First-principles data

formula; symmetry; system; theory; calculated energy gap [eV]
PtPd2Se6; C2/m; -; rVV10; 0.00
CH7N7O4; Pc; at 4.5 GPa; HSE06+D3; 3.09
LaRh2Bi3; Pmc21; -; HSE06; 0.00
Hf2Te; C2/m; -; HSE06; 0.00
AgTlTe; Pnma; +1.6% biaxial strain in the (001) plane, other dimensions held; HSE06; 1.21
Mg5SeS4; C2/m; -; DD-r²SCANH with spin-orbit coupling; 4.18
Ti2NiAg; P4/mmm; -; HSE12s; 0.00
Rh8Pt; I4/mmm; (100) surface, 8.1 Å film; HSE12s; 0.00
RaMoF6; R-3m; +2% biaxial strain in the (11-20) plane; HSE06; 2.22
La8CuSn2 (010); P-1; 6.4 Å film; r2SCAN; 0.00
La8TiIr24Al15; Cmm2; -; r2SCAN; 0.00
CsRb2TcO4; I-4; -; HSE06; 2.27